DFT (r2SCAN) gives Ti3Ni7 (space group #12) a colour CIELAB (L*) of 83, a colour CIELAB (a*) of -2, a colour CIELAB (b*) of 1 and a colour CIELAB (C*) of 2. PET-OMat-S (machine-learned potential) predicts that TaMnFe (space group #74) has a volume of 13 Å³ per atom. DFT (r2SCAN) predicts that Sr2CuIn3 (space group #8) has a shear modulus of 23.9 GPa, a Young's modulus of 60.5 GPa, a Poisson ratio of 0.26, a density of 5.88 g/cm³, a hydrostatic bulk modulus of 42.2 GPa and a universal anisotropy index of 0.45. r2SCAN+rVV10 gives the (110) surface of HgCdTe2 (space group Pna21) a surface energy of 0.3 J/m². DFT (r2SCAN) gives Ta3CoAl2C (space group Fd-3m) a states at the Fermi level of 0.38 per eV per atom. r2SCAN+rVV10 predicts that La2Se3 (space group #62) has a bulk over shear modulus of 1.97, a longitudinal sound speed of 4.24 km/s, a transverse sound speed of 2.33 km/s, a mean sound speed of 2.60 km/s, a Debye temperature of 255 K and a minimum lattice thermal conductivity of 0.54 W/(m K). In the lab, La2Se3 (Th3P4-defect structure, I-43d) shows a Debye temperature of 347 K. r2SCAN+rVV10 gives C10H22Cl6Ga2Se2 (space group #2) a gap slope with pressure of -80.3 meV/GPa, a calculated gap slope with log volume of 0.87 eV, a calculated least direct gap slope with log volume of 0.86 eV and a hydrostatic bulk modulus of 10.9 GPa. r2SCAN+rVV10 gives CsRb2BP2 (space group C2/c) a field gradient Vzz (Cs) of 6.06 ×10²¹ V/m², a field gradient's asymmetry (Cs) of 0.70, a quadrupole coupling size (Cs) of 0.503 MHz, a highest NQR line (Cs) of 0.102 MHz, a field gradient Vzz (Rb) of 3.23 ×10²¹ V/m² and a field gradient's asymmetry (Rb) of 0.22. r2SCAN shifted to the HSE06 gap+SOC gives BiInSn2Se5 (space group #36) a refractive index at 589 nm (along a) of 4.84, a refractive index at 589 nm (along b) of 4.34 and a refractive index at 589 nm (along c) of 4.67. r2SCAN+rVV10 gives Pt3GaO8 (space group #166) a mean interband ε2 from 800 to 2500 nm of 3.0. DFT (r2SCAN) gives KCaAl2F9 (space group #20) an energy above hull of 0.0 meV/atom, a cohesive energy of 5.25 eV/atom and a density of 3.07 g/cm³. DFT (r2SCAN) predicts that CdIn2O4 (space group R3m) has an elastic constant C33 of 225.1 GPa, an elastic constant C44 of 39.29 GPa, a Poisson's ratio (Hill average) of 0.358, a longitudinal speed of sound in a polycrystal of 5.498 km/s, a transverse speed of sound in a polycrystal of 2.585 km/s and an elastic Debye temperature of 360.3 K.